* Mn3Co4Al in No. 65: PBEsol+DMFT largest persistent d-electron local moment in the paramagnet 3.154 μB, max. d-shell μ_inst 3.398 μB
* Y2MgIrO6 in No. 14: HSE06 theoretical direct band gap 1.54 eV